Computed values

## La21Mn8Sn7C12 [Fm-3m]
r2SCAN results
Vzz at the Mn nucleus: 3.17 ×10²¹ V/m²
Mn-site field-gradient asymmetry parameter: 0.00
absolute value of eQV_zz/h at the manganese nucleus: 25.3 MHz
position of the highest-frequency peak in the manganese NQR spectrum: 7.59 MHz
Vzz at the C nucleus: 1.27 ×10²¹ V/m²
C-site field-gradient asymmetry parameter: 0.01

## K3CePa3Se8 [R-3m]
r2SCAN+rVV10 results
Vzz at the K nucleus: -1.10 ×10²¹ V/m²
K-site field-gradient asymmetry parameter: 0.44
absolute value of eQV_zz/h at the potassium nucleus: 1.61 MHz
position of the highest-frequency peak in the potassium NQR spectrum: 0.829 MHz

## K2Yb2BiP [P4mm]
r2SCAN+rVV10 results
Vzz at the Bi nucleus: 19.5 ×10²¹ V/m²
Bi-site field-gradient asymmetry parameter: 0.00
absolute value of eQV_zz/h at the bismuth nucleus: 199 MHz
position of the highest-frequency peak in the bismuth NQR spectrum: 33.2 MHz
Vzz at the P nucleus: 1.54 ×10²¹ V/m²
P-site field-gradient asymmetry parameter: 0.00

## Mg3CoO4 [No. 65]
r2SCAN+U results
Vzz at the Co nucleus: 10.3 ×10²¹ V/m²
Co-site field-gradient asymmetry parameter: 0.39
absolute value of eQV_zz/h at the cobalt nucleus: 105 MHz
position of the highest-frequency peak in the cobalt NQR spectrum: 22.1 MHz

## Ta4GeC2As [No. 187]
r2SCAN results
Vzz at the Ge nucleus: -9.43 ×10²¹ V/m²
Ge-site field-gradient asymmetry parameter: 0.00
absolute value of eQV_zz/h at the germanium nucleus: 44.7 MHz
position of the highest-frequency peak in the germanium NQR spectrum: 7.45 MHz
Vzz at the C nucleus: 0.07 ×10²¹ V/m²
C-site field-gradient asymmetry parameter: 0.00

## Sn4SbTe2S [No. 10]
r2SCAN+rVV10 results
Vzz at the Sb nucleus: 4.63 ×10²¹ V/m²
Sb-site field-gradient asymmetry parameter: 0.43
absolute value of eQV_zz/h at the antimony nucleus: 60.8 MHz
position of the highest-frequency peak in the antimony NQR spectrum: 17.7 MHz
Vzz at the S nucleus: 1.33 ×10²¹ V/m²
S-site field-gradient asymmetry parameter: 0.72

## Sc2C [No. 164]
r2SCAN results
Vzz at the Sc nucleus: 0.14 ×10²¹ V/m²
Sc-site field-gradient asymmetry parameter: 0.00
absolute value of eQV_zz/h at the scandium nucleus: 0.724 MHz
position of the highest-frequency peak in the scandium NQR spectrum: 0.155 MHz
Vzz at the C nucleus: 0.57 ×10²¹ V/m²
C-site field-gradient asymmetry parameter: 0.00

## K3Mn2Cl9 [No. 15]
r2SCAN+U+rVV10 results
Vzz at the Mn nucleus: -4.23 ×10²¹ V/m²
Mn-site field-gradient asymmetry parameter: 0.41
absolute value of eQV_zz/h at the manganese nucleus: 33.8 MHz
position of the highest-frequency peak in the manganese NQR spectrum: 9.82 MHz

## Rb3TlF6 [No. 139]
r2SCAN results
Vzz at the Tl nucleus: 17.0 ×10²¹ V/m²
Tl-site field-gradient asymmetry parameter: 0.00

## SrPbGeO4 [No. 19]
r2SCAN results
Vzz at the Ge nucleus: -4.26 ×10²¹ V/m²
Ge-site field-gradient asymmetry parameter: 0.98
absolute value of eQV_zz/h at the germanium nucleus: 20.2 MHz
position of the highest-frequency peak in the germanium NQR spectrum: 3.09 MHz

## Mo2Zn9Al3 [No. 164]
r2SCAN results
Vzz at the Mo nucleus: -0.26 ×10²¹ V/m²
Mo-site field-gradient asymmetry parameter: 0.00
absolute value of eQV_zz/h at the molybdenum nucleus: 0.137 MHz
position of the highest-frequency peak in the molybdenum NQR spectrum: 0.041 MHz
Vzz at the Al nucleus: -5.15 ×10²¹ V/m²
Al-site field-gradient asymmetry parameter: 0.37

## YGaSn [I41md]
r2SCAN results
Vzz at the Y nucleus: 3.71 ×10²¹ V/m²
Y-site field-gradient asymmetry parameter: 0.31
Vzz at the Ga nucleus: 3.08 ×10²¹ V/m²
Ga-site field-gradient asymmetry parameter: 0.32
absolute value of eQV_zz/h at the gallium nucleus: 12.8 MHz
position of the highest-frequency peak in the gallium NQR spectrum: 6.48 MHz